Simulation summary

MnGa2I4Br4 [C2/m] | r²SCAN+U+rVV10 | formation energy per atom -0.81 eV/atom
Ti3GeO8 [P2/m] | r²SCANh | formation energy per atom -2.97 eV/atom